Formula	Space group	Theory	Remark	Formation energy per atom [eV/atom]
ScSbSe	I4/mmm, no. 139	SevenNet-0 (machine-learned potential)	-	-1.03
hexagonal ScRuSi	-	DFT-r2SCAN	-	-0.97
Ti$_{6}$O$_{7}$N$_{3}$	Cm, no. 8	DFT-r2SCAN	-	-2.79
MgLaCd$_{2}$	Fm$\bar{3}$m, no. 225	DFT-r2SCAN	-	-0.37
MnPd$_{4}$Cu	P$\bar{1}$, no. 2	DFT-HSE06	doubtful: it includes the strain energy of another functional's geometry	-0.36
boron monoselenide	R3m, no. 160	r2SCAN+rVV10	-	-0.21
IrRh$_{3}$	P$\bar{6}$m2, no. 187	DFT-r2SCAN	-	0.04
Co2RhSb3	P63/mmc	DFT-PBEsol	-	-0.30
RuPd$_{3}$	Pm$\bar{3}$m, no. 221	BEEF-vdW	-	0.22
Ta$_{4}$MoC$_{4}$	I4/m, no. 87	DFT-r2SCAN	-	-0.67
V4Re3	R-3m	AM05	doubtful: it includes the strain energy of another functional's geometry	-0.35
ordered Sn$_{1.25}$Si$_{0.75}$C	P3m1, no. 156	SCAN+rVV10	-	0.54
Ba$_{2}$CuAl	R3m, no. 160	rev-vdW-DF2	-	-0.15
RbNaCdTe$_{2}$	I$\bar{4}$m2, no. 119	DFT-PBEsol	-	-0.77
Ba$_{3}$Mo$_{2}$O$_{7}$	I4/mmm, no. 139	r2SCAN+U	-	-2.69
Na$_{2}$CdSnS$_{4}$	I$\bar{4}$, no. 82	MACE-MPA-0 (machine-learned potential)	-	-0.80
zincblende zinc polonide	-	r2SCAN+rVV10	-	-0.27
Tutton's salt Cs$_{2}$Mg(SO$_{4}$)$_{2}$·6H$_{2}$O	-	DFT-r2SCAN	-	-1.50
CrHgTe$_{4}$	P2/m, no. 10	DFT-PBEsol	-	-0.05
SrFe$_{2}$(SeO$_{3}$)$_{4}$	P2/m, no. 10	r2SCAN+U	-	-1.45
Pb$_{4}$HgSTe$_{4}$	R3m, no. 160	DFT-PBEsol	-	-0.32
URhSn$_{5}$	P4/mmm, no. 123	DFT-PBEsol	-	-0.20
Ca2BiVO6	Cmc21	DFT-r2SCAN	-	-2.70
ZnInAlSe$_{4}$	I$\bar{4}$, no. 82	r2SCAN+rVV10	-	-0.86